formula; symmetry; theory; remark; result
InB₃AsSb₃; Amm2; LDA; -; cell volume V (Z = 2) 316.4 Å³
SrCu₂Te₂; I4/mmm; HSE06; -; cell volume V (10 atoms) 247.4 Å³
Sc₄SbTe₄; C2/m; r²SCAN+rVV10; -; "cell volume V 497.2 Å³; number of formula units Z 2"
Cd2Mg4S5O; Cm; PBEsol; -; cell volume V (24 atoms) 508.0 Å³
MgSnSSe; C2/m; GAM; -; cell volume V (Z = 4) 398.2 Å³
LiSrGdTe₃; Cmcm; PBE; -; "cell volume V 757.9 Å³; number of atoms in the cell 24; volume per atom 31.58 Å³"
ZrSSe; P6₃mc; HSE06+D3; -; "cell volume V 149.6 Å³; number of formula units Z 2"
Mn2CoAl; P4mm; PBEsol; doubtful; cell volume V (Z = 1) 44.99 Å³